Calculated properties

r²SCAN predicts that the point defect V_{Cd}⁰ (site 6 of 6) in Cd₃STe₂ (P3m1) (48-atom cell) has a mean outward relaxation of the nearest neighbours around the defect of -0.023 angstrom and a maximum host-atom displacement of 0.330 angstrom.

r²SCAN gives the point defect La_{Au}⁰ (next to 3 Au) in La₂Au₃Cu (Pmm2) (24-atom cell) a mean outward relaxation of the nearest neighbours around the defect of 0.074 angstrom and a maximum host-atom displacement of 0.529 angstrom.

r²SCAN predicts that the point defect V_{Cl}⁰ in cubic thallium manganese trichloride (30-atom cell) has a mean outward relaxation of the nearest neighbours around the defect of -0.055 angstrom and a maximum host-atom displacement of 0.089 angstrom.

r²SCAN predicts that a neutral Al vacancy (next to 3 Ni and 3 Pt) in Pt2NiCuAl6 (P3m1) (30-atom cell) has a mean outward relaxation of the nearest neighbours around the defect of -0.023 angstrom and a maximum host-atom displacement of 0.059 angstrom.

r²SCAN predicts that a neutral I vacancy (site 2 of 3) in CuI3 (P-1) (32-atom cell) has a mean outward relaxation of the nearest neighbours around the defect of 0.371 angstrom and a maximum host-atom displacement of 0.497 angstrom.